DFT results

When a (10-1) slab of copper cobalt oxide (Cu2CoO5) (C2/c, #15) is calculated with RPBE (remark: on (10−1), nearest to O), the DFT-RPBE H2 dissociation barrier starting from the gas-phase molecule is 0.536 eV and the RPBE transition-state energy for H2 dissociation is 0.54 eV.